formula  symmetry  method  remark  result
HfZr2N3  No. 139  SevenNet-0 (machine-learned potential)  -  cell volume (12 atoms) 145.2 Å³; volume per atom 12.10 Å³
Pb2ZnO3  No. 164  GGA-PBEsol  -  cell volume (6 atoms) 87.30 Å³
NbMoGaC  P63mc  r²SCAN  -  cell volume (Z = 2) 110.7 Å³; volume per atom 13.84 Å³
Ti2ZnAl  No. 123  GGA-PBEsol  -  cell volume (4 atoms) 61.09 Å³
B2NP  No. 31  GGA-PBEsol  -  cell volume (8 atoms) 68.40 Å³
Ca3Ni5In  No. 74  GGA-PBE  -  cell volume 618.5 Å³; number of formula units Z 4
CaY2IrO6  No. 14  r²SCAN  -  cell volume 252.6 Å³; number of formula units Z 2; volume per atom 12.63 Å³
SrIn6Al  Fm-3m  GGA-PBEsol  -  cell volume (Z = 4) 814.1 Å³
Cu2MnSnSe4  No. 25  GGA-PBEsol  -  cell volume (Z = 1) 189.5 Å³
AgNi  P3m1  GGA-PBEsol  -  cell volume 54.65 Å³; number of formula units Z 2; volume per atom 13.66 Å³
NbSiC2  No. 186  GGA-PBEsol  -  cell volume 97.19 Å³; number of formula units Z 2; volume per atom 12.15 Å³
Pb2HfSnO6  No. 123  GGA-PBEsol  -  cell volume 137.0 Å³; number of atoms in the cell 10
Hf2TaReS4Se4  No. 12  r2SCAN+D3(BJ)  -  cell volume (Z = 2) 514.8 Å³
YPS  Pnma  PBE0  -  cell volume (12 atoms) 232.0 Å³
K2Cu2PaS4  No. 12  r²SCAN  -  cell volume 401.0 Å³; number of atoms in the cell 18
AuSbO2  P21/m  AM05  -  cell volume 128.2 Å³; number of formula units Z 2
Rh3O4  No. 227  PET-OMat-S (machine-learned potential)  -  cell volume 669.4 Å³; number of formula units Z 8; volume per atom 11.95 Å³
Co6Zn3Sn2Pb  No. 71  MACE-MPA-0 (machine-learned potential)  -  cell volume 328.9 Å³; number of atoms in the cell 24
CuAlS2  No. 115  HSE06+D3  -  cell volume 71.60 Å³; number of atoms in the cell 4; volume per atom 17.90 Å³
TaNi2Pb  No. 225  DFT-LDA  -  cell volume 231.5 Å³; number of formula units Z 4; volume per atom 14.47 Å³
TiMnCu4Al2  No. 123  r²SCAN  -  cell volume 105.7 Å³; number of formula units Z 1; volume per atom 13.21 Å³
W3NbS5Se3  No. 156  GFN1-xTB (tight binding)  -  cell volume (Z = 1) 209.7 Å³; volume per atom 17.47 Å³
roterbärite (CuPdBiSe3)  -  PET-OMat-S+D3(BJ) (machine-learned potential)  doubtful: it relaxed to a cell whose proportions differ from the given one's by over 8%  cell volume (24 atoms) 529.1 Å³; volume per atom 22.04 Å³
RhZnIn  No. 189  r²SCAN  -  cell volume 150.2 Å³; number of formula units Z 3